First-principles data

r²SCAN run on Sc2Pd4Zn3 [C2/m] finished: reflectance at a wavelength of 450 nm = 46 %, reflectance at a wavelength of 550 nm = 50 %, reflectance at a wavelength of 633 nm = 60 %, reflectance at a wavelength of 650 nm = 62 %
r²SCAN run on half-Heusler NbCoSb [F-43m] finished: reflectance at a wavelength of 450 nm = 56 %, reflectance at a wavelength of 550 nm = 59 %, reflectance at a wavelength of 633 nm = 50 %, reflectance at a wavelength of 650 nm = 48 %
r²SCAN run on BaAuGa3 [Cmcm] finished: reflectance at a wavelength of 450 nm = 53 %, reflectance at a wavelength of 550 nm = 53 %, reflectance at a wavelength of 633 nm = 57 %, reflectance at a wavelength of 650 nm = 58 %
r²SCAN run on YScPd14 [P4/mmm] finished: reflectance at a wavelength of 450 nm = 59 %, reflectance at a wavelength of 550 nm = 52 %, reflectance at a wavelength of 633 nm = 56 %, reflectance at a wavelength of 650 nm = 56 %
r2SCAN+rVV10 run on SnAsN [P21/c] finished: reflectance at a wavelength of 450 nm = 57 %, reflectance at a wavelength of 550 nm = 55 %, reflectance at a wavelength of 633 nm = 50 %, reflectance at a wavelength of 650 nm = 49 %
r²SCAN run on Y2MgSn2 [Immm] finished: reflectance at a wavelength of 450 nm = 45 %, reflectance at a wavelength of 550 nm = 47 %, reflectance at a wavelength of 633 nm = 48 %, reflectance at a wavelength of 650 nm = 48 %
r²SCAN run on Mg2ZnAl9 [P4/mmm] finished: reflectance at a wavelength of 450 nm = 89 %, reflectance at a wavelength of 550 nm = 88 %, reflectance at a wavelength of 633 nm = 85 %, reflectance at a wavelength of 650 nm = 83 %
r2SCAN+rVV10 run on Pd4InSb12 [Im-3] finished: reflectance at a wavelength of 450 nm = 60 %, reflectance at a wavelength of 550 nm = 56 %, reflectance at a wavelength of 633 nm = 58 %, reflectance at a wavelength of 650 nm = 59 %
r²SCAN run on LaScRuO6 [P312] finished: reflectance at a wavelength of 450 nm = 28 %, reflectance at a wavelength of 550 nm = 29 %, reflectance at a wavelength of 633 nm = 23 %, reflectance at a wavelength of 650 nm = 23 %
r²SCAN run on Rh4Pt3Zn [C2/m] finished: reflectance at a wavelength of 450 nm = 70 %, reflectance at a wavelength of 550 nm = 74 %, reflectance at a wavelength of 633 nm = 78 %, reflectance at a wavelength of 650 nm = 79 %
r²SCAN run on Hf3Ru2Au [P4/mmm] finished: reflectance at a wavelength of 450 nm = 41 %, reflectance at a wavelength of 550 nm = 48 %, reflectance at a wavelength of 633 nm = 52 %, reflectance at a wavelength of 650 nm = 54 %
r²SCAN run on Y2TiRh4Ge3 [P-4m2] finished: reflectance at a wavelength of 450 nm = 49 %, reflectance at a wavelength of 550 nm = 48 %, reflectance at a wavelength of 633 nm = 51 %, reflectance at a wavelength of 650 nm = 50 %
r²SCAN run on CoNi3P2 [Ibam] finished: reflectance at a wavelength of 450 nm = 50 %, reflectance at a wavelength of 550 nm = 48 %, reflectance at a wavelength of 633 nm = 51 %, reflectance at a wavelength of 650 nm = 52 %
r²SCAN run on HfRh4Zn3 [P4/mmm] finished: reflectance at a wavelength of 450 nm = 51 %, reflectance at a wavelength of 550 nm = 53 %, reflectance at a wavelength of 633 nm = 49 %, reflectance at a wavelength of 650 nm = 49 %
r²SCAN run on ScZr4Se8 [R-3m] finished: reflectance at a wavelength of 450 nm = 26 %, reflectance at a wavelength of 550 nm = 41 %, reflectance at a wavelength of 633 nm = 31 %, reflectance at a wavelength of 650 nm = 30 %
r²SCAN run on ScMgCu4Sn2 [P4/mmm] finished: reflectance at a wavelength of 450 nm = 60 %, reflectance at a wavelength of 550 nm = 65 %, reflectance at a wavelength of 633 nm = 62 %, reflectance at a wavelength of 650 nm = 62 %
r²SCAN run on Au5Sn7 [C2/m] finished: reflectance at a wavelength of 450 nm = 79 %, reflectance at a wavelength of 550 nm = 79 %, reflectance at a wavelength of 633 nm = 80 %, reflectance at a wavelength of 650 nm = 81 %
r²SCAN run on Y6Ag5Ga [Cmmm] finished: reflectance at a wavelength of 450 nm = 35 %, reflectance at a wavelength of 550 nm = 44 %, reflectance at a wavelength of 633 nm = 48 %, reflectance at a wavelength of 650 nm = 49 %
r²SCAN run on Pt9ZnAl2 [P4/mmm] finished: reflectance at a wavelength of 450 nm = 66 %, reflectance at a wavelength of 550 nm = 63 %, reflectance at a wavelength of 633 nm = 57 %, reflectance at a wavelength of 650 nm = 56 %
r²SCAN run on LaAgSn2 [P4/nmm] finished: reflectance at a wavelength of 450 nm = 48 %, reflectance at a wavelength of 550 nm = 50 %, reflectance at a wavelength of 633 nm = 52 %, reflectance at a wavelength of 650 nm = 54 %
r²SCAN run on Ru2ZrAl [Fm-3m] finished: reflectance at a wavelength of 450 nm = 37 %, reflectance at a wavelength of 550 nm = 51 %, reflectance at a wavelength of 633 nm = 49 %, reflectance at a wavelength of 650 nm = 48 %
r²SCAN run on LaCuAsP [I4/mmm] finished: reflectance at a wavelength of 450 nm = 43 %, reflectance at a wavelength of 550 nm = 40 %, reflectance at a wavelength of 633 nm = 44 %, reflectance at a wavelength of 650 nm = 45 %
r²SCAN run on ZrTa2N4 [Cmcm] finished: reflectance at a wavelength of 450 nm = 21 %, reflectance at a wavelength of 550 nm = 31 %, reflectance at a wavelength of 633 nm = 37 %, reflectance at a wavelength of 650 nm = 38 %
r²SCAN run on ScHf5Zr2 [Fmm2] finished: reflectance at a wavelength of 450 nm = 56 %, reflectance at a wavelength of 550 nm = 60 %, reflectance at a wavelength of 633 nm = 54 %, reflectance at a wavelength of 650 nm = 53 %